DFT results

[DFT-r2SCAN] tetragonal Ta₄Rh₅In (P4/mmm, no. 123): cell volume V (Z = 1) = 157.9 Å³
[DFT (LDA)] rhombohedral Ca₂Pd₃Cu (R3̄m, no. 166): cell volume V (hexagonal axes, Z = 3) = 309.0 Å³, volume per atom = 17.17 Å³